DFT results

When Ba4Sr3Mg2 (space group C2/m, No. 12) is calculated with r²SCAN, the μ_0M is 0.001 T and the spin polarisation P(E_F) is -4 %.

We ran r²SCAN on Li12UN6 (space group R-3, No. 148) and found that its m_e* (∥ ab) is 7.4 m_e and its electron m* (∥ c) is 2.7 m_e.

When NaSmGeO4 (space group Pnma) is calculated with r²SCAN, the E_form is -2.6 eV per atom.

We ran r2SCAN+rVV10 on C17H16ClN3O2 (space group P-1, No. 2) and found that its E_form is -0.1 eV per atom.

When Ta2BeSi(10-1) surface (space group P2_1/m, No. 11) is calculated with r²SCAN, the surface energy is 3.1 J m-2.

When ScTaCo2Bi2 (space group Pmn2_1, No. 31) is calculated with r²SCAN, the mean Sc Bader volume is 11.6 Å^3, the mean Ta Bader volume is 16.6 Å^3, the mean Co Bader volume is 16.0 Å^3 and the mean Bi Bader volume is 26.7 Å^3.

We ran r2SCAN + spin-orbit coupling on n-type conduction in cubic perovskite PbZrO3 and found that its largest ratio of power factor to scattering time at 300 K is 7.3 ×10¹⁰ W/(m K² s), its largest ratio of power factor to scattering time at 600 K is 20 ×10¹⁰ W/(m K² s) and its largest ratio of power factor to scattering time at 900 K is 35 ×10¹⁰ W/(m K² s).

When an aluminum-for-zinc substitution (AlZn) (4-fold site) in Ba3Zn4Si4 (space group C2/m, No. 12) (1-in-12 replacement) is calculated with r²SCAN, the unit-cell parameter a is 6.485 Å, the unit-cell parameter b is 25.07 Å, the unit-cell parameter c is 4.379 Å, the average bond length at the dopant site (4 nearest neighbors) is 2.624 Å and the relative variation of the volume per atom is 0.154 %.

When Mn2CuGe (space group P4/mmm, No. 123) is calculated with LDA, the density of states within about 0.2 eV of the Fermi energy is 0.709 states/eV per atom, the mean Fermi velocity ⟨v_F⟩ is 2.391 10⁵ m/s, the spin polarization near the Fermi level is 10.62 % and the maximum spin magnetic moment on a single atom is 2.269 μB.

When SbTe3 (space group R-3m) is calculated with vdW-DF3-opt2, the calculated density is 6.53 g cm⁻³, the formation energy ΔE_cp relative to the most competing phases is 24 meV per atom and the density of states at the Fermi level is 0.10 per eV per atom.

When BaSn2S5 (space group Pccn) is calculated with RPBE, the calculated band gap is 1.6 eV. Measurements on BaSn2S5 (orthorhombic) find a band gap of 2.35 eV (single crystal, approximate value).

We ran r²SCAN on 24R-SiC and found that its stiffness coefficient c11 is 523 GPa, its stiffness coefficient c12 is 109 GPa, its stiffness coefficient c13 is 52.0 GPa, its stiffness coefficient c33 is 575 GPa, its stiffness coefficient c44 is 176 GPa and its stiffness coefficient c14 is -14.1 GPa.